DFT results

rhombohedral YScO₃ [R3c]; PET-OMAD-S (machine-learned potential); conventional cell volume (hexagonal axes, Z = 6) 378.9 Å³
monoclinic Sc₅AlN₆ [C2/m]; PET-OMat-S (machine-learned potential); cell volume V 265.5 Å³; number of formula units Z 2; volume per atom 11.06 Å³
trigonal HgZnS₂ [P3m1]; Stillinger-Weber (force field); cell volume 89.26 Å³; number of atoms in the cell 4
tetragonal Y₄P₂SeS₂ [P-42m]; PET-MAD-S 1.6 (machine-learned potential); volume of the conventional unit cell (Z = 1) 272.8 Å³
Cs2CdSeS [Ima2]; SCAN+rVV10; unit cell volume (Z = 4) 722.9 Å³
orthorhombic Cs₂RbI₃ [Immm]; GGA-PBEsol; volume of the unit cell 640.7 Å³; number of atoms in the cell 12; volume per atom 53.39 Å³
monoclinic Sb₄SSeTe₄ [Cm]; PET-MAD-S 1.6+D3(BJ) (machine-learned potential); cell volume V (20 atoms) 603.5 Å³
rhombohedral PbBr₂ [R-3m]; DFT-LDA; unit-cell volume (hexagonal axes, Z = 3) 293.1 Å³; volume per atom 32.56 Å³
tetragonal Hg₂SeS [P-4m2]; WC; cell volume (4 atoms) 111.4 Å³
rhombohedral C [R-3m]; DFT-LDA; unit cell volume (hexagonal axes) 104.9 Å³; number of atoms in the cell 12
tetragonal CaO₆ [I4₁/amd]; r2SCAN meta-GGA; unit-cell volume 438.5 Å³; number of formula units Z 4; volume per atom 15.66 Å³
cubic Sr₂YAuO₆ [Fm-3m]; DFT-LDA; conventional cell volume (Z = 4) 541.4 Å³; volume per atom 13.53 Å³
triclinic Cs₃RbTe₃S₃ [P1]; r2SCAN+rVV10; unit cell volume (10 atoms) 371.2 Å³
tetragonal SnGe₂SiTe₈ [P-4]; HSE06 hybrid DFT (remark: doubtful: it relaxed to a cell whose proportions differ from the given one's by over 8%); unit cell volume 445.4 Å³; number of atoms in the cell 12
tetragonal RbAuO [I4/mmm]; HSE06 hybrid DFT; cell volume V (24 atoms) 593.5 Å³
BaSrZnSb2 [Cmc21]; PET-OMat-S (machine-learned potential); conventional cell volume 695.5 Å³; number of atoms in the cell 20